Sc4Ni3PtCu4Sn4 (P-43m, No. 215) / r2SCAN meta-GGA / unit cell volume (16 atoms) 254.9 Å³ / volume per atom 15.93 Å³
InGa2AlO6 (C2/m, No. 12) / r2SCAN+rVV10 / unit cell volume (40 atoms) 436.8 Å³ / volume per atom 10.92 Å³